DFT results

crystal  space group  system  functional  result
Al4CuNi3  Im-3m  neutral Ni vacancy (V_Ni), 32-atom supercell  HSE06  DOS within ~0.4 eV of EF 0.259 states/eV per atom
ZnHf2C  R3m  -  r2SCAN  mean Bader basin volume V_Bader of Hf 14.4 Å^3; mean Bader basin volume V_Bader of Zn 22.9 Å^3; mean Bader basin volume V_Bader of C 13.6 Å^3
TaZn8  I4/mmm  on the lattice of TaAu8  PBEsol  DOS within ~0.2 eV of EF 0.353 states/eV per atom
HfTiNbSn  P4mm  -  PET-OMat-S (machine-learned potential)  Voigt–Reuss–Hill shear modulus 47.14 GPa; VRH Young's modulus 124.8 GPa; C11 153.7 GPa; C12 116.6 GPa; C13 83.74 GPa; C33 185.7 GPa